ordered BeS₀.₅Se₀.₅ (I4̄2d), at a pressure of 4 GPa | HSE06 | calculated bandgap: 3.62 eV
BaSrPBr (R3m) | HSE06 | calculated bandgap: 2.07 eV
Hg₃Ga₃S₃Te₂Se (P31m) | r2SCAN+D3(BJ) | calculated bandgap: 0.00 eV
NiPtBr₆ (R3̄) | HSE06 (remark: not the ground state) | calculated bandgap: 1.70 eV
LaBiTc₂O₁₀ (P1) | r2SCANh | calculated bandgap: 3.19 eV
Pt2PdIn4 (R-3m) | HSE06 | calculated bandgap: 0.00 eV
V₃W₆Mo₂ (C2/m) | HSEsol | calculated bandgap: 0.00 eV
SbH₄PO₄F₆ (C2/c) | HSE06 | calculated bandgap: 6.59 eV
Y2Ru2Ga (Immm) | r2SCAN | calculated bandgap: 0.00 eV
Al₈CO₄N₄ (P3) | r2SCAN | calculated bandgap: 3.74 eV
Ti₃SnN (Cmcm) | HISS+SOC | calculated bandgap: 0.00 eV
Pb₂OSe (P4/nmm) | G0W0 with spin-orbit coupling | calculated bandgap: 1.36 eV